Calculated properties

HSEsol run on CaGa₃ in #221 finished: unit-cell volume (Z = 1) = 76.97 Å³